Computed values

Calculations on orthorhombic VEuKO4 in Cmcm, no. 63 with r²SCAN yield a K 3p electron count per atom (filled states) of 5.9, a centroid of the occupied K 3p PDOS (E_VBM = 0) of -14.92 eV, a Eu 5d electron count per atom (filled states) of 0.8, a centroid of the occupied Eu 5d PDOS (E_VBM = 0) of -5.77 eV, a Eu 4f electron count per atom (filled states) of 6.8 and a centroid of the occupied Eu 4f PDOS (E_VBM = 0) of -0.18 eV.
Calculations on trigonal C8HF7N2 in P32, no. 145 with r²SCAN+rVV10 yield a C 2p electron count per atom (filled states) of 2.3, a centroid of the occupied C 2p PDOS (E_VBM = 0) of -6.15 eV, a H 1s electron count per atom (filled states) of 0.4, a centroid of the occupied H 1s PDOS (E_VBM = 0) of -8.44 eV, a N 2p electron count per atom (filled states) of 3.3 and a centroid of the occupied N 2p PDOS (E_VBM = 0) of -5.41 eV.
With r²SCAN, we obtain for K2Na2Sm4Nb2O13 in C2/c a K 3p electron count per atom (filled states) of 6.0, a centroid of the occupied K 3p PDOS (E_VBM = 0) of -12.43 eV, a Sm 5d electron count per atom (filled states) of 1.2, a centroid of the occupied Sm 5d PDOS (E_VBM = 0) of -2.10 eV, a Nb 4d electron count per atom (filled states) of 2.6 and a centroid of the occupied Nb 4d PDOS (E_VBM = 0) of -3.36 eV.
Calculations on Mn2Pt9Bi in P4/mmm with r²SCAN yield a Bi 6p electron count per atom (filled states) of 2.9 and a Bi 6p-band center vs. EF (occupied states) of -5.38 eV.
Calculations on tetragonal UPdNiO6 in P42nm, no. 102 with r²SCAN+U yield a U 5f electron count per atom (filled states) of 2.4, a centroid of the occupied U 5f PDOS (E_VBM = 0) of -2.12 eV, an O 2p electron count per atom (filled states) of 4.7 and a centroid of the occupied O 2p PDOS (E_VBM = 0) of -2.85 eV.
With r²SCAN, we obtain for tetragonal InNi2U2 in P4/mbm, no. 127 a U 6d electron count per atom (filled states) of 2.9, a U 6d-band center vs. EF (occupied states) of -2.56 eV, a U 5f electron count per atom (filled states) of 2.9, a U 5f-band center vs. EF (occupied states) of -0.70 eV, a Ni 3d electron count per atom (filled states) of 8.7 and a Ni 3d-band center vs. EF (occupied states) of -2.33 eV.
With r²SCAN, we obtain for tetragonal Ga5NiY in P4/mmm, no. 123 a Ga 4p electron count per atom (filled states) of 2.0 and a Ga 4p-band center vs. EF (occupied states) of -3.83 eV.
With r²SCAN+rVV10, we obtain for triclinic C12H12ClCuN4O4S4 in P-1, no. 2 a N 2p electron count per atom (filled states) of 3.7, a centroid of the occupied N 2p PDOS (E_VBM = 0) of -4.97 eV, a H 1s electron count per atom (filled states) of 0.6, a centroid of the occupied H 1s PDOS (E_VBM = 0) of -5.68 eV, a S 3p electron count per atom (filled states) of 3.7 and a centroid of the occupied S 3p PDOS (E_VBM = 0) of -3.54 eV.